First-principles data

r2SCAN+rVV10 predicts that the InP (100)/InAs (100) heterojunction, fit 4 has a valence-band edge of InP above that of InAs of -0.31 eV.